Compound	Functional	Remark	Result
Bi2O2Se(101) [I4/mmm]/LuNbO4(010) [C2/c] stack	r2SCAN+rVV10 with HSE06 band edges	-	valence band lineup (Bi2O2Se measured from LuNbO4) 3.72 eV
Ga4GeO8(20-1) [C2/m]/MgTe(11-20) [P6_3mc] stack, coincidence cell 3	r2SCAN+rVV10 with HSE06 band edges	-	valence band lineup (Ga4GeO8 measured from MgTe) -3.66 eV; conduction band lineup (Ga4GeO8 measured from MgTe) -2.52 eV
Tb2O2Te(101) [I4/mmm]/MoSe2(0001) [P6_3/mmc] stack	r2SCAN+rVV10 with HSE06 band edges	4f levels left out	valence band lineup (Tb2O2Te measured from MoSe2) 0.704 eV; conduction band lineup (Tb2O2Te measured from MoSe2) 1.07 eV
Fm-3m NaCl(110) on Pnnm InS(100)	r2SCAN+rVV10 with HSE06 band edges	-	valence band lineup (NaCl measured from InS) -1.63 eV; conduction band lineup (NaCl measured from InS) 3.17 eV
Sc2O3(100) [Ia-3]/Al2O3(01-12) [R-3c] stack	r2SCAN+rVV10 with HSE06 band edges	-	valence band lineup (Sc2O3 measured from Al2O3) 0.839 eV; conduction band lineup (Sc2O3 measured from Al2O3) -1.67 eV
Ga2Te5(100) [I4/m]/BaAgP(0001) [P6_3/mmc] stack	r2SCAN+rVV10 with HSE06 band edges	-	valence band lineup (Ga2Te5 measured from BaAgP) -0.65 eV; conduction band lineup (Ga2Te5 measured from BaAgP) 0.11 eV
PbSe(100) [Fm-3m]/CdS(110) [F-43m] stack	r2SCAN+rVV10 with HSE06 band edges	-	valence band lineup (PbSe measured from CdS) 1.51 eV
P31c Si3N4(10-10) on I41/amd TiO2(112)	r2SCAN+rVV10 with HSE06 band edges	-	valence band lineup (Si3N4 measured from TiO2) 1.78 eV; conduction band lineup (Si3N4 measured from TiO2) 4.33 eV
Ba3V2O8(0001) [R-3m]/GaPO4(0001) [P3_121] stack	r2SCAN+rVV10 with HSE06 band edges	-	valence band lineup (Ba3V2O8 measured from GaPO4) 0.71 eV; conduction band lineup (Ba3V2O8 measured from GaPO4) -0.66 eV
GaN(111)A [F-43m]/Cu2HgSiSe4(110) [Pmn2_1] stack	r2SCAN+rVV10 with HSE06 band edges	-	valence band lineup (GaN measured from Cu2HgSiSe4) -1.16 eV; conduction band lineup (GaN measured from Cu2HgSiSe4) 0.808 eV
NiSi3P4(102) [I-42m]/SiO2(10-10) [P3_221] stack	r2SCAN+rVV10 with HSE06 band edges	-	valence band lineup (NiSi3P4 measured from SiO2) 4.59 eV; conduction band lineup (NiSi3P4 measured from SiO2) -2.37 eV
ZnO(0001)A [P6_3mc]/MoS2(0001) [R3m] stack	r2SCAN+rVV10 with HSE06 band edges	-	valence band lineup (ZnO measured from MoS2) -0.122 eV; conduction band lineup (ZnO measured from MoS2) 0.989 eV